First-principles data

At the r2SCAN level, Mg6La2Ge3 [P-62m] shows a sunlight absorbed by an opaque piece of 44 %, a daylight through a 10 nm film of 19 %, a width of hyperbolic range of 0.00 eV and a mean interband ε2 from 800 to 2500 nm of 23.
At the r2SCAN level, AuY3C2 [P63/mmc] shows a sunlight absorbed by an opaque piece of 48 %, a daylight through a 10 nm film of 19 %, a width of hyperbolic range of 0.00 eV and a mean interband ε2 from 800 to 2500 nm of 9.5.